Computed values

Sr3Ir2Ge4 in C2/m was studied in r2SCAN, where its resistivity times mean free path along worst axis equals 123 ×10⁻¹⁶ Ω m².

Within r²SCAN+U, AmCoCu2Ba2O7 in Pmm2 is found to have a states at the Fermi level per eV per atom of its element (Ba 5d) of 0.005, a states at the Fermi level per eV per atom of its element (Cu 3d) of 0.087, a states at the Fermi level per eV per atom of its element (Co 3d) of 0.033, a states at the Fermi level per eV per atom of its element (Am 6d) of 0.008, a states at the Fermi level per eV per atom of its element (Am 5f) of 0.97 and a states at the Fermi level per eV per atom of its element (O 2p) of 0.046.

In3Co2Hf3 in P-62m was studied in r2SCAN, where its plasma frequency equals 3.23 eV, its rms Fermi velocity equals 3.90 ×10⁵ m/s, its resistivity times mean free path equals 20.1 ×10⁻¹⁶ Ω m², its lowest plasma frequency equals 2.68 eV, its highest plasma frequency equals 4.12 eV and its resistivity times mean free path along best axis equals 13.6 ×10⁻¹⁶ Ω m².

Within HSE06+D3, a two-dimensional crystal of GaHgTeI in P3m1 (layer number N = 1) is found to have a cleavage energy of 0.17 J/m².

KBaSc2O6 in P4/mmm was studied in OFR2, where its density of states within about 0.2 eV of the Fermi level equals 1.328 states/eV per atom.

ordered WSe0.25Te1.75 in Cm was studied in GLLB-SC, where its computed smallest direct gap equals 1.212 eV.

WC-type TaC in P-6m2 was studied in TPSS, where its density of states within about 0.2 eV of the Fermi level equals 0.850 states/eV per atom and its mean Fermi velocity equals 3.627 10⁵ m/s.

Within r2SCAN, ScMg2Rh in Cmcm is found to have a reflectance (450 nm) of 49 %, a reflectance (550 nm) of 48 %, a reflectance (633 nm) of 53 % and a reflectance (650 nm) of 55 %.

Within r2SCAN, CuRuW in I4mm (at the lattice parameters of NbRuCu) is found to have a mean distance to the nearest neighbour of 2.666 Å and a mean distance from the W site to its 10 nearest neighbours of 2.692 Å.

C14H13N3O2 in P-1 was studied in HSE06, where its computed band gap equals 4.47 eV.

YNpO6H2 in P-1 was studied in r2SCAN, where its elastic constant (C11) equals 78.7 GPa, its elastic constant (C12) equals 5.1 GPa, its elastic constant (C13) equals 42.0 GPa, its elastic constant (C22) equals 58.5 GPa, its elastic constant (C23) equals 38.6 GPa and its elastic constant (C33) equals 111 GPa.

Within r2SCAN, InPt3Na2 in R-3m is found to have a permittivity at 633 nm (ε1) of -6.2 and a permittivity at 633 nm (ε2) of 15.

NaFeTe2O6 in Pbca was studied in r²SCAN+U, where its electrons per atom (filled shells, Fe 3d) equals 5.6, its band centre from the valence band top (filled shells, Fe 3d) equals -5.86 eV, its electrons per atom (filled shells, Te 5s) equals 1.3, its band centre from the valence band top (filled shells, Te 5s) equals -8.07 eV, its electrons per atom (filled shells, Te 5p) equals 1.9 and its band centre from the valence band top (filled shells, Te 5p) equals -4.21 eV.

Within r2SCAN, Sn4Ag4Y2La in Immm is found to have a shear modulus of 40.6 GPa, a Young's modulus of 104 GPa, a Poisson ratio of 0.28, a density of 7.72 g/cm³, a hydrostatic bulk modulus of 77.7 GPa and a universal anisotropy index of 0.13.

VRa3O5 in I4/mcm was studied in r²SCAN+U shifted to the HSE06 gap, where its computed onset above band gap equals 0.98 eV, its onset of direct absorption at 10 per μm equals 5.85 eV, its direct absorption at 589 nm equals 0.00 per μm and its efficiency of an ideal solar cell 0.5 μm thick by direct absorption equals 1.2 %.

Within HSE06+SOC, conduction-band electrons in Al4Y4O11 in P1 is found to have a highest power factor over relaxation time (300 K) of 7.3 ×10¹⁰ W/(m K² s), a highest power factor over relaxation time (600 K) of 17 ×10¹⁰ W/(m K² s) and a highest power factor over relaxation time (900 K) of 20 ×10¹⁰ W/(m K² s).

Pt5Ta in C2/m ((001) plane strained biaxially by +3%, remaining dimensions unchanged) was studied in EAM (force field), where its energy relative to the unstrained cell equals 34.05 meV/atom and its mean in-plane stress, positive in tension equals 10.32 GPa.

Sn incorporated on the In sublattice (SnIn) in In3Sc2YSe6 in C2/m (2d site at (0, 0.5, 0.5), at the chemical potential limit giving the lowest defect formation energy) was studied in r²SCAN+rVV10 with HSE06 band edges (remark: further charges may be stable), where its formation energy with Fermi level at valence band top (charge +1) equals 1.15 eV, its formation energy with Fermi level at valence band top (charge 0) equals 1.41 eV, its formation energy with Fermi level at valence band top (charge -1) equals 1.59 eV, its formation energy with Fermi level at valence band top (charge -2) equals 1.90 eV and its formation energy with Fermi level at valence band top (charge -3) equals 2.21 eV.

CH3KN2O in Pbca was studied in r²SCAN+rVV10, where its rms displacement at 298 K (K, a) equals 0.143 Å, its rms displacement at 298 K (K, b) equals 0.162 Å, its rms displacement at 298 K (K, c) equals 0.137 Å, its rms displacement at 298 K (C, a) equals 0.115 Å, its rms displacement at 298 K (C, b) equals 0.126 Å and its rms displacement at 298 K (C, c) equals 0.127 Å.

Within LDA, CuLi2AsS4 in I-42m is found to have an elastic constant C33 of 64.48 GPa, an elastic constant C44 of 12.13 GPa, a Poisson's ratio (Hill average) of 0.351, a longitudinal speed of sound in a polycrystal of 4.869 km/s, a transverse speed of sound in a polycrystal of 2.332 km/s and an elastic Debye temperature of 295.2 K.

A neutral missing Au atom (VAu) (next to 3 Au) in GaAu3Sr2 in Pmm2 (24-atom simulation cell, with respect to the elemental phases) was studied in PBEsol, where its formation energy equals 1.09 eV.

PdCo7 in Fm-3m was studied in r2SCAN, where its field gradient Vzz (Pd) equals 0.00 ×10²¹ V/m².

Within r2SCAN, RuNiTi4 in P4/mmm is found to have a mean Bader charge (Ti) of 0.78 e, a mean Bader charge (Ni) of -1.45 e and a mean Bader charge (Ru) of -1.67 e.

Within r2SCAN, InSc4N3 (10-11) in P63/mmc (In-terminated, with Sc, Sc, N, ScN, In, N, Sc, Sc, Sc (out of ScN), Sc, N, N, N and ScN beneath) is found to have a work function of 3.13 eV.

a cubic YB12 (100)/scheelite-type CaZnF4 (001) stack was studied in r²SCAN+rVV10 with HSE06 band edges (remark: this method failed a lab check: a barrier's change between two metals on one substrate), where its electron barrier equals 0.60 eV and its hole barrier equals 7.22 eV.

Within PET-OMAD-S (machine-learned potential), AuPt in R-3m is found to have a lowest optical phonon at the zone centre (negative if imaginary) of 69.16 cm⁻¹.

Within SevenNet-0 (machine-learned potential), GaAlHgNi3 in Pmmm (SL with (m, n) = (1, 1)) is found to have a shear modulus (Hill average) of 18.85 GPa, a Young's modulus (Hill average) of 53.78 GPa, a Poisson's ratio (Hill average) of 0.426, a longitudinal speed of sound in a polycrystal of 3.864 km/s, a transverse speed of sound in a polycrystal of 1.386 km/s and an elastic Debye temperature of 197.6 K.

Within r²SCAN+rVV10 and r²SCAN, AlAgSiTe4 in I-4 is found to have a largest shear thickness coupling k2 of 0.2 %, a largest clamped film e31f of 0.08 C/m² and a largest harvesting figure of 0.07 GPa.

Within MACE-MPA-0+D3(BJ) (machine-learned potential), LiYSe2 in I41/amd is found to have a formation energy of -1.76 eV per atom.

PbCo3(P2O7)2 in P21/c was studied in r²SCAN+U, where its sizes of spin moments (with spin-orbit coupling, Co) equals 2.64 μB.

Within r2SCAN, Ru5V4Mg in P4/mmm is found to have a unscreened plasma energy of free electrons of 3.71 eV, a least unscreened plasma energy over polarisations of 1.61 eV, a lowest plasmon of 11.52 eV, a sunlight absorbed by an opaque piece of 37 %, a daylight through a 10 nm film of 9 % and a width of hyperbolic range of 0.00 eV.

double perovskite TiNiLa2O6 (temperature: 300 K) was studied in r²SCAN+U, where its cubic forces at classical thermal displacements percent of harmonic equals 14, its four phonon percent of heat carrying phonons scattering equals 5 and its tunnelling percent of conductivity equals 11.